Computed values

When Ca2OCl2 (space group R-3m, rhombohedral) is calculated with r2SCAN+rVV10, the net moment per formula unit is 0.00 μB. When L12 Mn3Ge (space group Pm-3m) is calculated with DFT (PBEsol) (remark: other calculations of this phase find no net moment), the net moment per formula unit is 5.00 μB. When FeGa (space group P6/mmm, hexagonal) is calculated with HSE06 hybrid DFT (remark: other calculations of this phase find no net moment), the net moment per formula unit is 2.44 μB. We ran r2SCAN meta-GGA on HfGeTe4 (space group Pmn2_1, orthorhombic) and found that its net moment per formula unit is 0.00 μB. When CrAl7 (space group Fm-3m) is calculated with r2SCAN meta-GGA, the net moment per formula unit is 3.49 μB. We ran r2SCAN+U on LiNiCrO4 (space group Imma, orthorhombic) and found that its net moment per formula unit is 3.00 μB. We ran r2SCAN meta-GGA on BaSO4 (space group P-43m) and found that its net moment per formula unit is 0.00 μB. We ran r2SCAN+rVV10 on Li3Ru2F12 (space group Cmm2, orthorhombic) and found that its net moment per formula unit is 5.00 μB.